r²SCAN gives InTaO (P4mm) a cell volume of 1251 Å³ and a number of formula units Z of 24.
revTPSS predicts that Na$_{5}$V$_{2}$N$_{5}$ (C2/m) has a unit cell volume (Z = 2) of 304.3 Å³.
r²SCAN gives YNiBC (P4/nmm) a unit cell volume (8 atoms) of 96.32 Å³ and a volume per atom of 12.04 Å³.
r²SCAN gives Ti$_{3}$MoIn$_{2}$ (P4/mmm) a cell volume V (6 atoms) of 107.7 Å³.
r2SCAN+rVV10 predicts that Co$_{2}$Ga$_{2}$Sn (P$\bar{3}$m1) has a unit cell volume (Z = 1) of 73.11 Å³ and a volume per atom of 14.62 Å³.
WC gives Ga3AlAs3Sb (P3m1) a conventional cell volume of 194.3 Å³, a number of formula units Z of 1 and a volume per atom of 24.29 Å³.
r²SCAN gives HgCdI$_{4}$ (P$\bar{1}$) a unit cell volume (6 atoms) of 240.8 Å³.
PBEsol predicts that Ru$_{4}$Cu$_{3}$NiP$_{4}$ (P$\bar{4}$3m) has a volume of the unit cell (Z = 1) of 156.6 Å³.
PBE predicts that Mg$_{7}$Dy$_{13}$Co$_{4}$ (R3m) has a volume of the conventional unit cell (hexagonal axes, 72 atoms) of 1812 Å³ and a volume per atom of 25.17 Å³.
SOGGA predicts that PbGe$_{8}$Si$_{3}$ (P3m1) has a volume of the conventional unit cell (Z = 1) of 275.4 Å³.
PET-MAD-S 1.6 (machine-learned potential) gives chalcopyrite CuAlS$_{2}$ a conventional cell volume of 293.8 Å³, a number of formula units Z of 4 and a volume per atom of 18.36 Å³.
PBE gives Co$_{2}$NiSi$_{6}$ (Cmmm) a unit cell volume of 468.4 Å³, a number of atoms in the cell of 36 and a volume per atom of 13.01 Å³.
r²SCAN predicts that NaMn$_{3}$O$_{7}$ (R$\bar{3}$) has a unit cell volume (hexagonal axes, Z = 6) of 783.4 Å³.
HSE06 gives Ca$_{2}$MnSi$_{2}$O$_{7}$ (P$\bar{4}$2$_{1}$m) a volume of the conventional unit cell of 318.7 Å³ and a number of atoms in the cell of 24.
LDA gives PdZn$_{3}$ (P$\bar{6}$m2) a cell volume (4 atoms) of 53.46 Å³.
GFN1-xTB (tight binding) predicts that Al2PAs (Cm) has a cell volume (8 atoms) of 171.5 Å³.